DFT results

r2SCAN predicts that the Al_{Hf}–Sr_{Hf} center in monoclinic hafnium(IV) oxide has a metastable (2-/3-) CTL above the VBM of 1.30 eV.
HSE06 gives Si on Sc's site next to Si on Sc's site in cubic Sc2O3 (space group Ia-3) (remark: some electrons of Si_Sc–Si_Sc(-4) may be the host's own) a metastable (3-/4-) CTL above the VBM of 4.87 eV and a metastable (3-/4-) CTL below the CBM of 0.82 eV.
r2SCAN predicts that the Al_{Zr}–Al_{Zr} center in monoclinic zirconium(IV) oxide (space group P2_1/c, no. 14) has a metastable acceptor ionization energy (0/-) of 1.51 eV and a metastable (-/2-) CTL above the VBM of 0.58 eV.
HSE06 gives S on O's site next to Sn on Si's site in alpha-quartz SiO2 (space group P3221) a metastable (2+/+) CTL above the VBM of 0.76 eV and a metastable (2+/+) CTL below the CBM of 7.02 eV.